Computed values

Crystal, Space group, Functional, Unit cell volume (Z = 2) [Å³], Volume per atom [Å³]
YMn4Ni3O12, Im-3, PBE+U, 400.4, 10.01